r2SCAN+rVV10 run on C14H16MnN2O6 [P21/c] finished: formation energy relative to the convex hull = 142 meV per atom, E_coh = 4.95 eV per atom, calculated density = 1.76 g/cc
r2SCAN+rVV10 run on C3H18N9O8Ta [Pc] finished: formation energy relative to the convex hull = 324 meV per atom, E_coh = 4.12 eV per atom, calculated density = 2.18 g/cc, formation energy per atom including spin-orbit coupling = -0.547 eV per atom
DFT (r2SCAN) run on LiY2AgSe4 [P2/m] finished: formation energy relative to the convex hull = 22 meV per atom, E_coh = 4.53 eV per atom, calculated density = 5.31 g/cc
r2SCAN+rVV10 run on Cu2Au2Se7 [P-1] finished: formation energy relative to the convex hull = 143 meV per atom, E_coh = 3.14 eV per atom, calculated density = 6.40 g/cc, formation energy per atom including spin-orbit coupling = 0.023 eV per atom
r2SCAN+rVV10 run on Cs2NbBr4F2 [C2/m] finished: formation energy relative to the convex hull = 3 meV per atom, E_coh = 3.97 eV per atom, calculated density = 4.16 g/cc
r2SCAN+rVV10 run on Sb2AsS4Cl [C2/m] finished: formation energy relative to the convex hull = 50 meV per atom, E_coh = 3.14 eV per atom, calculated density = 4.20 g/cc, formation energy per atom including spin-orbit coupling = -0.353 eV per atom
r2SCAN+U run on SrFeNpO5 [C2/c] finished: formation energy relative to the convex hull = 135 meV per atom, calculated density = 6.28 g/cc
r2SCAN+rVV10 run on KHg2InS4 [I222] finished: formation energy relative to the convex hull = 15 meV per atom, E_coh = 2.86 eV per atom, calculated density = 5.30 g/cc, formation energy per atom including spin-orbit coupling = -0.693 eV per atom
DFT (r2SCAN) run on Cs2Am(AsO4)2 [I41/amd] finished: formation energy relative to the convex hull = 36 meV per atom, E_coh = 4.44 eV per atom, calculated density = 5.46 g/cc, formation energy per atom including spin-orbit coupling = -1.997 eV per atom
r2SCAN+rVV10 run on K2TiSe3 [C2/c] finished: formation energy relative to the convex hull = 0.0 meV per atom, E_coh = 3.92 eV per atom, calculated density = 3.43 g/cc
DFT (r2SCAN) run on K2LiAsF6 [Fm-3m] finished: formation energy relative to the convex hull = 76 meV per atom, E_coh = 3.86 eV per atom, calculated density = 3.33 g/cc
DFT (r2SCAN) run on NbVCo2Sn2 [Pm] finished: formation energy relative to the convex hull = 17 meV per atom, E_coh = 4.70 eV per atom, calculated density = 8.28 g/cc, formation energy per atom including spin-orbit coupling = -0.185 eV per atom
r2SCAN+rVV10 run on Rb2NaPbCl5 [Cmc21] finished: formation energy relative to the convex hull = 37 meV per atom, E_coh = 3.34 eV per atom, calculated density = 3.58 g/cc, formation energy per atom including spin-orbit coupling = -1.926 eV per atom
DFT (r2SCAN) run on Na3Dy2HoS6 [C2/m] (remark: 4f levels left out) finished: formation energy relative to the convex hull = 0.0 meV per atom, calculated density = 4.62 g/cc
DFT (r2SCAN) run on Sr2(AsO4)Br [Pbcm] finished: formation energy relative to the convex hull = 0.0 meV per atom, E_coh = 4.94 eV per atom, calculated density = 4.60 g/cc
r2SCAN+rVV10 run on C22H28MnN6O10S2 [P-1] finished: formation energy relative to the convex hull = 178 meV per atom, E_coh = 4.78 eV per atom, calculated density = 1.64 g/cc
DFT (r2SCAN) run on Cs3ReCl2F6 [C2/m] finished: formation energy relative to the convex hull = 42 meV per atom, E_coh = 3.95 eV per atom, calculated density = 4.19 g/cc, formation energy per atom including spin-orbit coupling = -2.494 eV per atom
r2SCAN+rVV10 run on Ba2I3Br [C2/m] finished: formation energy relative to the convex hull = 78 meV per atom, E_coh = 3.87 eV per atom, calculated density = 4.35 g/cc, formation energy per atom including spin-orbit coupling = -2.142 eV per atom
DFT (r2SCAN) run on BaLaAlO4 [P21/m] finished: formation energy relative to the convex hull = 96 meV per atom, E_coh = 6.31 eV per atom, calculated density = 5.24 g/cc
DFT (r2SCAN) run on CsTl(BH4)2 [R-3m] finished: formation energy relative to the convex hull = 10 meV per atom, E_coh = 3.09 eV per atom, calculated density = 3.48 g/cc, formation energy per atom including spin-orbit coupling = -0.251 eV per atom
r2SCAN+rVV10 run on C7H11NO4S [P-1] finished: formation energy relative to the convex hull = 142 meV per atom, E_coh = 4.59 eV per atom, calculated density = 1.61 g/cc
DFT (r2SCAN) run on La2Ag2O2TeS [P4mm] finished: formation energy relative to the convex hull = 39 meV per atom, E_coh = 5.23 eV per atom, calculated density = 6.91 g/cc, formation energy per atom including spin-orbit coupling = -2.160 eV per atom
DFT (r2SCAN) run on RbPt2S3 [R-3m] finished: formation energy relative to the convex hull = 0.0 meV per atom, E_coh = 4.32 eV per atom, calculated density = 6.47 g/cc, formation energy per atom including spin-orbit coupling = -0.805 eV per atom
DFT (r2SCAN) run on RbLi2H3 [I4/mmm] finished: formation energy relative to the convex hull = 29 meV per atom, E_coh = 2.19 eV per atom, calculated density = 2.14 g/cc
DFT (r2SCAN) run on bixbyite-type Al2O3 finished: formation energy relative to the convex hull = 40 meV per atom, E_coh = 6.41 eV per atom, calculated density = 3.86 g/cc; vs observed: Al2O3 (phase not stated): cohesive energy = 6.378 eV per atom (atomization enthalpy at 298 K, from tabulated formation and atomization enthalpies, thermochemical cycle), density = 3.99 g/cm³ (298 K, hexagonal)
DFT (r2SCAN) run on Na2PdH2F8 [C2/m] finished: formation energy relative to the convex hull = 0.0 meV per atom, E_coh = 3.46 eV per atom, calculated density = 3.48 g/cc
r2SCAN+rVV10 run on SnSe [I4mm] finished: formation energy relative to the convex hull = 40 meV per atom, E_coh = 3.52 eV per atom, calculated density = 6.10 g/cc, formation energy per atom including spin-orbit coupling = -0.429 eV per atom; vs observed: SnSe (Pnma): cohesive energy = 619 kJ/mol, or 3.21 eV per atom (heats of formation), density = 6.18 g/cm³ (theoretical (fully dense) density), formation enthalpy = -88.7 kJ/mol (298.15 K)
r2SCAN+rVV10 run on Sr6As3P [P21/c] finished: formation energy relative to the convex hull = 50 meV per atom, E_coh = 3.72 eV per atom, calculated density = 3.79 g/cc
r2SCAN+U run on Ac2ZnCoO6 [Fm-3m] finished: formation energy relative to the convex hull = 0.0 meV per atom, calculated density = 9.28 g/cc, formation energy per atom including spin-orbit coupling = -2.592 eV per atom
r2SCAN+U run on V4O7F5 [P1] finished: formation energy relative to the convex hull = 41 meV per atom, calculated density = 3.48 g/cc
DFT (r2SCAN) run on Ti2VSe4 [C2/m] finished: formation energy relative to the convex hull = 0.0 meV per atom, E_coh = 4.74 eV per atom, calculated density = 5.49 g/cc
DFT (r2SCAN) run on ScRhO3 [Cmcm] finished: formation energy relative to the convex hull = 42 meV per atom, E_coh = 5.93 eV per atom, calculated density = 6.46 g/cc